With r2SCAN with HSE06's shift, we obtain for amorphous Zr38Ta22Hf20Ti20 oxide (remark: a learned potential made the glass) a calculated optical band gap (Tauc) of 4.530 eV and a refractive index at 633 nm of 2.168.
Calculations on amorphous As12Se88 with r2SCAN with HSE06's shift (remark: a learned potential made the glass; this method failed a lab check: Tauc gap, between like materials) yield a calculated optical band gap (Tauc) of 1.408 eV.
With r2SCAN with HSE06's shift, we obtain for B0.68Si0.32O1.66 glass (remark: a learned potential made the glass) a calculated optical band gap (Tauc) of 8.19 eV and a refractive index at 633 nm of 1.456.
Calculations on HfAlZrOxNy glass (Hf:Al:Zr = 67:25:8, O:N = 52:48) with r2SCAN with HSE06's shift (remark: a learned potential made the glass) yield a calculated optical band gap (Tauc) of 3.360 eV and a refractive index at 633 nm of 2.357.
Calculations on Ge0.34As0.32Te0.34 glass with r2SCAN with HSE06's shift (remark: a learned potential made the glass; this method failed a lab check: Tauc gap, between like materials) yield a calculated optical band gap (Tauc) of 0.561 eV.
Calculations on Si0.65Zn0.17Al0.1B0.08O1.74 glass with r2SCAN with HSE06's shift (remark: a learned potential made the glass) yield a calculated optical band gap (Tauc) of 5.390 eV and a refractive index at 633 nm of 1.539.
Calculations on Ga0.3Sn0.06Te0.64 glass with r2SCAN with HSE06's shift (remark: a learned potential made the glass; this method failed a lab check: Tauc gap, between like materials) yield a calculated optical band gap (Tauc) of 0.789 eV.
With r2SCAN with HSE06's shift, we obtain for Sn0.13Se0.87 glass (remark: a learned potential made the glass; this method failed a lab check: Tauc gap, between like materials) a calculated optical band gap (Tauc) of 1.42 eV.
With r2SCAN with HSE06's shift, we obtain for Sn0.75W0.13In0.12O2.07 glass (remark: a learned potential made the glass) a calculated optical band gap (Tauc) of 2.935 eV and a refractive index at 633 nm of 2.078.
Calculations on Sn0.06Se0.94 glass with r2SCAN with HSE06's shift (remark: a learned potential made the glass; this method failed a lab check: Tauc gap, between like materials) yield a calculated optical band gap (Tauc) of 1.439 eV.
Calculations on SiAlHfOxNy glass (Si:Al:Hf = 40:31:29, O:N = 87:13) with r2SCAN with HSE06's shift (remark: a learned potential made the glass) yield a calculated optical band gap (Tauc) of 4.95 eV and a refractive index at 633 nm of 1.805.
Calculations on Ge0.21Te0.14S0.65 glass with r2SCAN with HSE06's shift (remark: a learned potential made the glass; this method failed a lab check: Tauc gap, between like materials) yield a calculated optical band gap (Tauc) of 1.550 eV.